Al₂BiIP₂S₈Se₄Sn₃ [P1] by r²SCAN+rVV10 → cell volume (21 atoms) 600.2 Å³